[PBE+D3] half-Heusler CoSbZr: unit-cell volume (12 atoms) = 219.2 Å³, volume per atom = 18.27 Å³
[PET-OMat-S (machine-learned potential)] Hf₄SeTe₃ (space group C2): unit-cell volume = 362.4 Å³, number of formula units Z = 2
[r2SCAN+rVV10] CsRbSbTl (space group Imm2): unit-cell volume (Z = 2) = 336.2 Å³, volume per atom = 42.02 Å³
[GGA-PBEsol] C₂Hf₃In₂Zr (space group P3m1): unit-cell volume = 139.2 Å³, number of atoms in the cell = 8
[PBE+U] InMnO₇Zn₄ (space group P6₃/mmc): unit-cell volume = 323.7 Å³, number of formula units Z = 2
[r2SCAN+rVV10] CuIn2Se4 (space group I-4): unit-cell volume = 360.4 Å³, number of formula units Z = 2
[MS2] PV (space group P6̄m2): unit-cell volume (Z = 1) = 26.65 Å³, volume per atom = 13.32 Å³
[r2SCAN+rVV10] H₂NpO₆P₂ (space group C2/m): unit-cell volume (22 atoms) = 295.9 Å³
[PBE+U] F₃FeNa (space group Cmcm): unit-cell volume = 248.2 Å³, number of atoms in the cell = 20
[r2SCAN meta-GGA] YSn3 (space group Amm2): unit-cell volume = 432.2 Å³, number of atoms in the cell = 16
[r2SCAN meta-GGA] Ag₂NbZr₃ (space group P4/mmm): unit-cell volume (6 atoms) = 121.6 Å³
[GGA-PBEsol] Hf₂N₂S (space group I4/mmm): unit-cell volume (10 atoms) = 197.5 Å³, volume per atom = 19.75 Å³
[vdW-DF3-opt2] pyrite FeS₂ (space group Pa3̄): unit-cell volume (12 atoms) = 155.6 Å³
[r2SCAN+rVV10] Cd4Te2SeS (space group Pc): unit-cell volume = 486.4 Å³, number of formula units Z = 2
[HSE06 hybrid DFT] AgAs₂Sb (space group I4̄2d): unit-cell volume = 438.2 Å³, number of formula units Z = 4
[r2SCAN meta-GGA] As₂LiNbO₆ (space group C2): unit-cell volume = 275.6 Å³, number of atoms in the cell = 20
[PET-OMat-S (machine-learned potential)] beta-MoNi₄: unit-cell volume (Z = 2) = 116.2 Å³
[r2SCAN+rVV10] AlGaN₂ (space group P3m1): unit-cell volume = 43.36 Å³, number of formula units Z = 1, volume per atom = 10.84 Å³
[r2SCAN+rVV10] Br₂Cl₂In₂Pb (space group C2/m): unit-cell volume = 459.0 Å³, number of atoms in the cell = 14
[rev-vdW-DF2] CsHSe (space group Pm): unit-cell volume (Z = 1) = 85.26 Å³
[MACE-MPA-0 (machine-learned potential)] CoPt₂ (space group I4/mmm): unit-cell volume = 85.75 Å³, number of formula units Z = 2
[r2SCAN+rVV10] Hg4GeS6 (space group Cc): unit-cell volume (Z = 4) = 1039 Å³, volume per atom = 23.62 Å³
[r2SCAN meta-GGA] MgO₃Ti (space group P1̄): unit-cell volume (10 atoms) = 141.9 Å³
[r2SCAN meta-GGA] AsMgPSi (space group Cc): unit-cell volume = 353.2 Å³, number of formula units Z = 4
[r2SCAN meta-GGA] Ag₄CsSb₂ (space group Cmmm): unit-cell volume (Z = 2) = 400.3 Å³, volume per atom = 28.59 Å³
[HSE06 hybrid DFT] Ag₂PS₃ (space group Imm2): unit-cell volume = 260.7 Å³, number of atoms in the cell = 12
[r2SCAN meta-GGA] Hg₃S₂Se (space group Immm): unit-cell volume = 262.9 Å³, number of formula units Z = 2
[HSE06 hybrid DFT] AlO₄V (space group F4̄3m): unit-cell volume (48 atoms) = 994.6 Å³
[GGA-PBEsol] Zr3PtPd2Al3 (space group P-62m): unit-cell volume = 156.8 Å³, number of formula units Z = 1
[GGA-PBE] rhombohedral GaLaO₃ (space group R3̄c): unit-cell volume (hexagonal axes) = 364.8 Å³, number of atoms in the cell = 30
[GGA-PBE] GaLu₃O₆ (space group R3): unit-cell volume (hexagonal axes, Z = 3) = 379.7 Å³
[r2SCAN meta-GGA] AsMg₂Pd (space group Fm3̄m): unit-cell volume = 276.6 Å³, number of atoms in the cell = 16, volume per atom = 17.29 Å³